Computed values

| crystal | space group | theory | result |
|---|---|---|---|
| Zr₂CoZn₁₆ | R3m | r2SCAN + SOC | orbital moments (spins along c, Co) 0.078 μB; orbital moments (spins along a, Co) 0.079 μB |
| ScCrPd₄Ga₂ | P4/mmm | r2SCAN + SOC | orbital moments (spins along c, Pd) 0.004 μB; orbital moments (spins along a, Pd) 0.000 μB |
| Fe₆NiRh | Cmmm | r2SCAN + SOC | orbital moments (spins along a, Ni) 0.067 μB; orbital moments (spins along c, Ni) 0.060 μB |
| Ta2FeRu5B2 | P4/mbm | r2SCAN + SOC | orbital moments (spins along c, Fe) 0.049 μB |
| CuAlCr4Se8 | F-43m | r2SCAN + SOC | orbital moments (spins along a, Cu) 0.006 μB; orbital moments (spins along a, Cr) -0.003 μB |
| La₂AlVO₆ | P2₁/c | r2SCAN + SOC | orbital moments (spins along b, V) -0.037 μB |
| ZrTaCo₂ | Amm2 | r2SCAN + SOC | orbital moments (spins along a, Ta) -0.008 μB; orbital moments (spins along b, Zr) 0.000 μB; orbital moments (spins along b, Ta) -0.003 μB |
| La3Co4Al4 | I-43m | r2SCAN + SOC | orbital moments (spins along [101], Co) 0.065 μB; orbital moments (spins along [1 0 −1], Co) 0.064 μB |
| Fe₃GaGe₂ | P6/mmm | r2SCAN + SOC | orbital moments (spins along c, Fe) 0.050 μB |
| ZrFeAs | I4/mmm | r2SCAN + SOC | orbital moments (spins along c, Zr) -0.002 μB; orbital moments (spins along c, Fe) 0.055 μB |
| YVMnGe₂ | I4̄m2 | r2SCAN + SOC | orbital moments (spins along c, Y) -0.002 μB; orbital moments (spins along c, V) -0.038 μB; orbital moments (spins along a, V) -0.032 μB |
| MnSe₅ | P2/m | r2SCAN + SOC | orbital moments (spins along b, Mn) 0.030 μB |
| Mn₂Fe₃Ge | I4₁/amd | r2SCAN + SOC | orbital moments (spins along c, Ge) 0.003 μB |
| Cu₂MnBr₆ | C2/c | r2SCAN + SOC | orbital moments (spins along b, Cu) 0.009 μB; orbital moments (spins along b, Mn) 0.012 μB; orbital moments (spins along [0.80 0 1], Cu) 0.009 μB; orbital moments (spins along [0.80 0 1], Mn) 0.011 μB |
| CoMn₂Te₄ | C2/m | r2SCAN + SOC | orbital moments (spins along [1 0 0.90], Co) 0.067 μB; orbital moments (spins along [0.03 0 1], Co) 0.058 μB |
| Ni₄AgIn | F4̄3m | r2SCAN + SOC | orbital moments (spins along a, Ni) 0.041 μB |
| V₂PtGe | P4/mmm | r2SCAN + SOC | orbital moments (spins along c, V) -0.009 μB; orbital moments (spins along a, V) -0.007 μB |
| Ni2PdPt | Cmmm | r2SCAN + SOC | orbital moments (spins along a, Pd) 0.035 μB; orbital moments (spins along b, Ni) 0.063 μB |
| YNi₉In₂ | R3̄m | r2SCAN + SOC | orbital moments (spins along a, Y) -0.002 μB |
| TaCoNi₆ | P4/mmm | r2SCAN + SOC | orbital moments (spins along a, Co) 0.078 μB |
| CaMn₂HfO₆ | R3 | r2SCAN + SOC | orbital moments (spins along c, Hf) -0.004 μB; orbital moments (spins along a, Hf) -0.002 μB |
| LaFeRhGe₂ | I4̄m2 | r2SCAN + SOC | orbital moments (spins along [1 −1 0], Fe) 0.075 μB; orbital moments (spins along [1 −1 0], Rh) 0.000 μB |
| Co₂B | I4/mcm | r2SCAN + SOC | orbital moments (spins along a, Co) 0.044 μB |
| Na₃Ni₂FeO₆ | C2/m | r2SCAN + SOC | orbital moments (spins along b, Ni) 0.053 μB; orbital moments (spins along b, Fe) 0.015 μB; orbital moments (spins along [1 0 0.15], Ni) 0.032 μB; orbital moments (spins along [1 0 0.15], Fe) 0.013 μB |
| Sc₄CoNi₂Rh | R3̄m | r2SCAN + SOC | orbital moments (spins along c, Co) 0.046 μB; orbital moments (spins along c, Ni) 0.030 μB; orbital moments (spins along a, Co) 0.046 μB; orbital moments (spins along a, Ni) 0.030 μB |
| Mn₂VAl | P4/mmm | r2SCAN + SOC | orbital moments (spins along c, V) -0.021 μB; orbital moments (spins along a, V) -0.021 μB |
| VRhPdCu | P4mm | r2SCAN + SOC | orbital moments (spins along c, V) -0.007 μB |
| Sr₃ScCrO₆ | R3̄c | r2SCAN + SOC | orbital moments (spins along c, Cr) -0.021 μB; orbital moments (spins along a, Cr) -0.022 μB |
| TiMnNi₂Pt₂Al₂ | P4̄m2 | r2SCAN + SOC | orbital moments (spins along c, Ni) 0.023 μB |
| Sr2FeRuO6 | Fm-3m | r2SCAN + SOC | orbital moments (spins along [1 1 −1], O) 0.003 μB; orbital moments (spins along [1 −1 0], O) 0.003 μB |
| RbNiThS₃ | Cmcm | r2SCAN + SOC | orbital moments (spins along a, Ni) 0.028 μB; orbital moments (spins along c, Ni) 0.073 μB |
| LaCo₃Zn₂ | P6/mmm | r2SCAN + SOC | orbital moments (spins along c, Co) 0.082 μB; orbital moments (spins along a, Co) 0.079 μB |